Task: estimate the rVV10 result for WMo3S4Se2Te2 (P3m1).
Answer: unit cell volume (12 atoms) 252.4 Å³

Task: estimate the DFT-r2SCAN result for PrPdSi (P2_1/c).
Answer: cell volume V (24 atoms) 505.9 Å³